Compound & Symmetry & Case & Theory & Remark & Result \\
\hline
MnCo2In3 & No. 65 & - & SevenNet-l3i5 (machine-learned potential) & - & V/N 18.3 Å3/atom \\
Ag3Sn5P6 & No. 217 & - & r²SCAN & - & net magnetization 0.00 μ_B/atom \\
Ca2Zr3O8 & No. 12 & (100) surface plane, 15.7 Å film & SG4 & doubtful: it includes the strain energy of another functional's geometry & surface energy per unit area 0.67 J/m^2 \\
Sr3AlHO4 & I4/mcm & (100) surface, ending in Sr over 2 O & r²SCAN & The ionisation energy lies outside the usual range, so it may be wrong; The electron affinity lies outside the usual range, so it may be wrong & surface energy per unit area 1.09 J/m^2 \\
Sr6ZrO8 & Fm-3m & - & Boltzmann equation in the hybrid HSE06 & - & κC/(κP + κC) at 300 K (phonon BTE, HSE06) 8.18 %; max/min LTC anisotropy at 300 K (DFT-HSE06 + BTE) 1.00; lattice thermal conductivity along the least conductive direction at 300 K (BTE, HSE06) 4.46 W m⁻¹ K⁻¹; average fractional linewidth Γ/ω at T = 300 K from the HSE06 phonon BTE 2.81 %; orientation-averaged phonon thermal conductivity at 300 K calculated with the HSE06 hybrid functional 4.46 W m⁻¹ K⁻¹ \\
(NO)(BF3)(B2F7) & No. 1 & - & r2SCAN+rVV10 & - & enthalpy of formation -2.57 eV per atom \\
MnSiO3 & C2/c & - & HSE & - & largest sphere-integrated Mn moment magnitude 4.25 Bohr magnetons \\
Zr2Rh3Cu & No. 164 & - & r²SCAN & - & average Bader volume of Zr 12.4 Å³; average Bader volume of Rh 19.1 Å³; average Bader volume of Cu 13.2 Å³ \\